Simulation summary

## intermetallic SrCaLa2Ir (space group P4/mmm, #123)
DFT (r2SCAN) results
reflectance trough wavelength: 690 nm
reflectivity at the bottom of the spectral dip: 51 %